Simulation summary

hexagonal O2 S1 Sc2 (space group P63/mmc) was studied in PBE, where its total magnetic moment per formula unit equals 0.00 μB.
tetragonal F12 K3 Mn4 (space group P4/mmm) was studied in r2SCAN+U, where its total magnetic moment per formula unit equals 19.0 μB.
monoclinic Co1 Fe9 Pt2 (space group P2/m) was studied in r2SCAN (remark: another spin order may be lower), where its total magnetic moment per formula unit equals 28.26 μB.
Sr3Ru2CrO9 (space group Cmcm) was studied in PBE+U, where its total magnetic moment per formula unit equals 0.00 μB.
trigonal Al1 Ca1 H1 Si1 (space group P3m1) was studied in r2SCAN, where its total magnetic moment per formula unit equals 0.00 μB.
triclinic Co3 O8 V2 (space group P-1) was studied in PBEsol+SOC (remark: another spin order may be lower), where its total magnetic moment per formula unit equals 8.98 μB.
hexagonal C2 Li1 S2 Ta1 Zr2 (space group P63mc) was studied in r2SCAN, where its total magnetic moment per formula unit equals 0.00 μB.
Within r2SCAN, rhombohedral F12 La1 Mg3 Rb2 (space group R-3m) is found to have a total magnetic moment per formula unit of 1.00 μB.
NbCr3C4 (space group Pm-3m) was studied in AM05 (remark: another spin order may be lower), where its total magnetic moment per formula unit equals 4.32 μB.
orthorhombic Ca4 N3 Pd1 (space group Amm2) was studied in r2SCAN+rVV10, where its total magnetic moment per formula unit equals 0.00 μB.
Within MS1, trigonal Ir1 Mo1 O6 Ru1 (space group P3m1) (remark: another spin order may be lower) is found to have a total magnetic moment per formula unit of 1.91 μB.
tetragonal Cd1 Li2 Si1 Te4 (space group I-4) was studied in r2SCAN, where its total magnetic moment per formula unit equals 0.00 μB.
Within r2SCAN+rVV10, orthorhombic F1 O1 Sc1 (space group Pmmn) is found to have a total magnetic moment per formula unit of 0.00 μB.
Within PBE+U, monoclinic B1 Co1 Mn1 O4 (space group P21/c) is found to have a total magnetic moment per formula unit of 0.00 μB.
Within r2SCAN, triclinic Ba2 F18 Ni7 (space group P-1) is found to have a total magnetic moment per formula unit of 2.00 μB.
Within r2SCANh, Ca8Ti15GeO40 (space group Cm) is found to have a total magnetic moment per formula unit of 0.00 μB.
Within PBEsol+SOC, trigonal Fe2 S3 Y1 (space group P-3m1) (remark: not the ground state) is found to have a total magnetic moment per formula unit of 6.94 μB.
LiTlHfSe3 (space group Cmcm) was studied in r2SCAN, where its total magnetic moment per formula unit equals 0.00 μB.
Within OFR2, cubic Co7 Ta1 (space group Fm-3m) (remark: another spin order may be lower) is found to have a total magnetic moment per formula unit of 9.08 μB.
rhombohedral Ge1 S1 Se3 Sr3 (space group R3m) was studied in r2SCAN+rVV10, where its total magnetic moment per formula unit equals 0.00 μB.
hexagonal Fe1 Mn1 Sn1 (space group P63/mmc) was studied in PBE (remark: another spin order may be lower), where its total magnetic moment per formula unit equals 4.26 μB.
Within r2SCAN, orthorhombic Nd3 Pt4 Zn4 (space group Immm) (remark: 4f moments left out) is found to have a total magnetic moment per formula unit of 0.00 μB.
orthorhombic SrPbO3 (space group Pnma) was studied in r2SCAN, where its total magnetic moment per formula unit equals 0.00 μB.
Within PBE, orthorhombic Os1 Ru1 (space group Cmmm) (remark: another spin order may be lower) is found to have a total magnetic moment per formula unit of 1.06 μB.